Calculated properties

Within DFT-r2SCAN, amorphous ZrNi (atomic ratio Zr:Ni = 78:22) (remark: a learned potential made the glass; this method failed its lab check) is found to have a total thermal conductivity (T = 600 K) of 10.2 W/(m K).

Within DFT-r2SCAN, amorphous Zr30Cu20Ni20Nb15Ti15 (remark: a learned potential made the glass; this method failed its lab check) is found to have a total thermal conductivity (T = 100 K) of 1.98 W/(m K), a total thermal conductivity (T = 150 K) of 2.79 W/(m K), a total thermal conductivity (T = 200 K) of 3.56 W/(m K), a total thermal conductivity (T = 250 K) of 4.33 W/(m K), a total thermal conductivity (T = 400 K) of 6.63 W/(m K) and a total thermal conductivity (T = 500 K) of 8.18 W/(m K).

amorphous Mg45Ca36Zr19 was studied in DFT-r2SCAN (remark: a learned potential made the glass; the alloy has partly unmixed; this method failed its lab check), where its total thermal conductivity (T = 100 K) equals 2.29 W/(m K), its total thermal conductivity (T = 150 K) equals 3.30 W/(m K), its total thermal conductivity (T = 200 K) equals 4.28 W/(m K), its total thermal conductivity (T = 250 K) equals 5.25 W/(m K), its total thermal conductivity (T = 400 K) equals 8.18 W/(m K) and its total thermal conductivity (T = 500 K) equals 10.2 W/(m K).